- TiAs2O7 [C2/c], Ti on As's site: r2SCAN with HSE06 band edges PL FWHM (300 K, electron capture, initial charge 0) 0.73 eV
- tetragonal Ge2 Ni2 Np1 [I4/mmm, no. 139]: r²SCAN principal EFG component Vzz at the Ni site 0.75 ×10²¹ V/m², EFG asymmetry (Ni) 0.12, Ni quadrupolar coupling magnitude 2.94 MHz, Ni NQR frequency ν_NQR (highest line) 1.47 MHz, principal EFG component Vzz at the Ge site 9.34 ×10²¹ V/m², EFG asymmetry (Ge) 0.01
- trigonal Hf1 N1 O1 Te1 Y1 [P-3m1, no. 164]: HSE06 calculated minimum direct band gap 1.18 eV
- MgZnSeS [P3m1]: HSE06 calculated minimum direct band gap 3.09 eV